* ordered Ta0.5Nb2.5Pt in #115: r²SCAN average Bader volume per Ta atom 15.8 Å^3, average Bader volume per Nb atom 15.2 Å^3, average Bader volume per Pt atom 23.2 Å^3
* SrNb2O3(PO4)2 in R-3m: r²SCAN average Bader volume per Sr atom 17.7 Å^3, average Bader volume per Nb atom 8.9 Å^3, average Bader volume per P atom 2.8 Å^3, average Bader volume per O atom 16.0 Å^3
* VFe3Ni12 in P4/mmm: r²SCAN average Bader volume per V atom 9.0 Å^3, average Bader volume per Fe atom 10.1 Å^3, average Bader volume per Ni atom 11.2 Å^3
* RbKAuAs in #40: r²SCAN+rVV10 average Bader volume per Rb atom 28.1 Å^3, average Bader volume per K atom 23.1 Å^3, average Bader volume per Au atom 32.7 Å^3, average Bader volume per As atom 37.3 Å^3
* CaCuAu in P-6m2: r²SCAN average Bader volume per Ca atom 13.8 Å^3, average Bader volume per Cu atom 19.6 Å^3, average Bader volume per Au atom 29.6 Å^3
* PtCu4Au5 in #123: r²SCAN average Bader volume per Pt atom 16.8 Å^3, average Bader volume per Cu atom 10.9 Å^3, average Bader volume per Au atom 17.7 Å^3
* Sc6CrTe2 in P-62m: r²SCAN average Bader volume per Sc atom 15.0 Å^3, average Bader volume per Cr atom 37.9 Å^3, average Bader volume per Te atom 38.1 Å^3
* C13H5F5O2 in #4: r²SCAN+rVV10 average Bader volume per C atom 9.1 Å^3, average Bader volume per H atom 6.1 Å^3, average Bader volume per O atom 16.5 Å^3, average Bader volume per F atom 14.9 Å^3